Calculated properties

r²SCAN, quasi-harmonic to first order, at constant pressure, with the electrons' part, if any predicts that Co4ZrLu (F-43m, No. 216) has a heat capacity at constant pressure at 300 K by r2SCAN of 148.2 J/(mol K).

r²SCAN, quasi-harmonic to first order, at constant pressure, with the electrons' part, if any predicts that PtRh5Hf2B (Cm, No. 8) has a heat capacity at constant pressure at 300 K by r2SCAN of 212.4 J/(mol K).

r²SCAN, quasi-harmonic to first order, at constant pressure, with the electrons' part, if any predicts that LaCoNiAs2 (I-4m2) has a heat capacity at constant pressure at 300 K by r2SCAN of 121.5 J/(mol K).

r²SCAN, quasi-harmonic to first order, at constant pressure, with the electrons' part, if any gives MAX-phase GaNb2C a heat capacity at constant pressure at 300 K by r2SCAN of 84.8 J/(mol K).

r²SCAN, quasi-harmonic to first order, at constant pressure, with the electrons' part, if any predicts that MgSrNa (P3m1, No. 156) has a heat capacity at constant pressure at 300 K by r2SCAN of 76.8 J/(mol K).

r²SCAN, quasi-harmonic to first order, at constant pressure, with the electrons' part, if any gives Zr7Hf (Immm, No. 71) a heat capacity at constant pressure at 300 K by r2SCAN of 200.0 J/(mol K).

r²SCAN, quasi-harmonic to first order, at constant pressure, with the electrons' part, if any predicts that PtZrSi (Pnma, No. 62) has a heat capacity at constant pressure at 300 K by r2SCAN of 69.3 J/(mol K).

r²SCAN+rVV10, quasi-harmonic to first order, at constant pressure, with the electrons' part, if any gives Nb3Te4Se2 (C2/m) a heat capacity at constant pressure at 300 K by r2SCAN of 219.6 J/(mol K).